Calculated properties

According to r2SCAN+rVV10, AlVAs2O6 [No. 146] has a formation enthalpy of -2.16 eV/atom.

At the r2SCAN+rVV10 level, AcUZrS6 [P-31c] shows a formation enthalpy of -1.87 eV/atom.

At the r2SCAN+rVV10 level, L10 PdPt shows a formation enthalpy of -0.03 eV/atom.

At the r2SCAN+rVV10 level, KCuTe3 [No. 11] shows a formation enthalpy of -0.29 eV/atom.

At the r²SCAN level, Cd3(PO4)2 [No. 14] shows a formation enthalpy of -2.04 eV/atom.

According to rMS-RPBEl, ordered Hf0.5Zr0.5SnS4 [No. 12] has a formation enthalpy of -0.86 eV/atom.

According to r²SCAN, Sc2Zr8O19 [No. 115] has a formation enthalpy of -3.69 eV/atom.

According to PET-OMat-S (machine-learned potential), NaAgGe2H6 [No. 6] has a formation enthalpy of 0.08 eV/atom.

At the RPA@r2SCAN level, NaLiZnO2 [P3m1] shows a formation enthalpy of -1.79 eV/atom.

According to r²SCAN, MgLaCu2 [Fm-3m] has a formation enthalpy of -0.12 eV/atom.

At the r²SCAN level, ScRu3Ge [P21/m] shows a formation enthalpy of -0.32 eV/atom.

According to r2SCAN+D4, PuBr2Cl2 [No. 65] has a formation enthalpy of -1.81 eV/atom.

According to r2SCAN+rVV10, K2Ag2ZrSe4 [C222] has a formation enthalpy of -1.09 eV/atom.

At the r²SCAN level, Ti2ZnN MAX phase shows a formation enthalpy of -1.14 eV/atom.

At the SOGGA11 level, ScInN2 [P4/nmm] shows a formation enthalpy of -0.73 eV/atom.

According to r²SCAN, ScHfZn2 [No. 123] has a formation enthalpy of -0.30 eV/atom.

According to LDA, NbPt3 [No. 194] (remark: doubtful: it includes the strain energy of another functional's geometry) has a formation enthalpy of -0.67 eV/atom.

At the r²SCAN level, AgSn5As4 [No. 139] shows a formation enthalpy of 0.01 eV/atom.

According to B3LYP, Ag2Nb(S2)(P2S6) [No. 62] has a formation enthalpy of -0.47 eV/atom.

According to GGA-PBEsol, Na2Ga2O2SSe [No. 6] has a formation enthalpy of -1.41 eV/atom.

At the GGA-PBEsol level, MgNi [P63/mmc] shows a formation enthalpy of -0.13 eV/atom.

According to GGA-PBEsol, In4N2AsSb [No. 115] has a formation enthalpy of 0.17 eV/atom.

At the GGA-PBEsol level, TiMoB2C [No. 160] shows a formation enthalpy of -0.63 eV/atom.

According to GGA-PBEsol, ZrWIr6 [P4/mmm] has a formation enthalpy of -0.56 eV/atom.

At the RPA@r2SCAN level, TaMo3Ni2 [No. 42] shows a formation enthalpy of 0.01 eV/atom.

At the HSE06 level, Cs4BaSr3Bi4 [I-42m] shows a formation enthalpy of -0.82 eV/atom.

At the HSE06+D3 level, m-LaVO4 shows a formation enthalpy of -3.12 eV/atom.

According to GGA-PBEsol, TiZrCoSi2 [No. 12] has a formation enthalpy of -0.92 eV/atom.

At the r²SCAN level, NaCoMnSe3 [No. 11] shows a formation enthalpy of -0.75 eV/atom.

According to r²SCAN, Na2PaUS6 [No. 14] has a formation enthalpy of -1.62 eV/atom.

According to r2SCAN+U, CuPtWO6 [Pc] has a formation enthalpy of -1.33 eV/atom.

At the r2SCAN+U level, MgCo3MnO8 [C2] shows a formation enthalpy of -1.54 eV/atom.